[r2SCAN meta-GGA] Pd3Cu4Au intermetallic (P4/mmm): energy above the ground-state hull = 14 meV atom⁻¹, cohesive energy (E_coh) = 4.04 eV atom⁻¹, N(E_F) = 0.25 per eV per atom, unenhanced Sommerfeld coefficient γ = 4.72 mJ/(mol K²), calculated density = 11.83 g/cm³, formation enthalpy with spin-orbit coupling = -0.127 eV atom⁻¹
[r²SCAN+rVV10] Tl8Po3 (C2/m): energy above the ground-state hull = 31 meV atom⁻¹, cohesive energy (E_coh) = 2.55 eV atom⁻¹, N(E_F) = 0.24 per eV per atom, unenhanced Sommerfeld coefficient γ = 6.4 mJ/(mol K²), calculated density = 10.56 g/cm³, formation enthalpy with spin-orbit coupling = -0.127 eV atom⁻¹
[r²SCAN, harmonic, at constant volume] HfTi2O (hafnium titanium oxide) (C2/c): lattice specific heat at 298 K in the harmonic approximation (r2SCAN) = 86.4 J/(mol K)
[r2SCAN meta-GGA] Sm3Ru2Ge4 (samarium ruthenium germanide) (C2/m): energy above the ground-state hull = 19 meV atom⁻¹, N(E_F) = 0.43 per eV per atom, unenhanced Sommerfeld coefficient γ = 9.09 mJ/(mol K²), calculated density = 8.45 g/cm³
[r2SCAN meta-GGA] Ti4CrRh3 intermetallic (P4/mmm): energy above the ground-state hull = 32 meV atom⁻¹, cohesive energy (E_coh) = 5.44 eV atom⁻¹, N(E_F) = 0.79 per eV per atom, unenhanced Sommerfeld coefficient γ = 14.88 mJ/(mol K²), calculated density = 7.90 g/cm³
[r2SCAN meta-GGA] HfMnZn4 intermetallic (F-43m): energy above the ground-state hull = 53 meV atom⁻¹, cohesive energy (E_coh) = 2.73 eV atom⁻¹, N(E_F) = 0.41 per eV per atom, unenhanced Sommerfeld coefficient γ = 5.82 mJ/(mol K²), calculated density = 9.18 g/cm³, formation enthalpy with spin-orbit coupling = -0.146 eV atom⁻¹
[PBEsol+DMFT] ScTi2N3 (scandium titanium nitride) (P-3m1), cell parameters taken from ScHf2N3: electronic specific heat coefficient = 7.080 mJ/(mol K²)
[r²SCAN+rVV10] TlGdS2 (thallium gadolinium sulfide) (R-3m): C_V at 50 K = 40.8 J/(mol K), C_V at 100 K = 69.2 J/(mol K), C_V at 200 K = 89.6 J/(mol K), C_V at 298 K = 94.8 J/(mol K), C_V at 600 K = 98.4 J/(mol K), C_V at 1000 K = 99.2 J/(mol K)
[r2SCAN meta-GGA] Ir4Si5 (P21/m): C_V at 50 K = 42.3 J/(mol K), C_V at 100 K = 99.9 J/(mol K), C_V at 200 K = 167.4 J/(mol K), C_V at 298 K = 194.4 J/(mol K), C_V at 600 K = 216.0 J/(mol K), C_V at 1000 K = 221.4 J/(mol K)
[r2SCAN meta-GGA] Mg4Pt4Si3 (magnesium platinum silicide) (C2/c): energy above the ground-state hull = 0.0 meV atom⁻¹, cohesive energy (E_coh) = 4.80 eV atom⁻¹, N(E_F) = 0.18 per eV per atom, unenhanced Sommerfeld coefficient γ = 4.7 mJ/(mol K²), calculated density = 8.64 g/cm³, formation enthalpy with spin-orbit coupling = -0.826 eV atom⁻¹
[r2SCAN meta-GGA] Ba3Th2PuN6 (barium thorium plutonium nitride) (C2/m): energy above the ground-state hull = 47 meV atom⁻¹, cohesive energy (E_coh) = 5.47 eV atom⁻¹, N(E_F) = 0.014 per eV per atom, unenhanced Sommerfeld coefficient γ = 0.4 mJ/(mol K²), calculated density = 8.64 g/cm³, formation enthalpy with spin-orbit coupling = -1.319 eV atom⁻¹
[r²SCAN+rVV10] amorphous B42N36Si22 (mass density 2.821 g cm⁻³) (remark: a learned potential made the glass): vibrational entropy at 300 K = 1.105 k_B per atom, ZPE = 121 meV atom⁻¹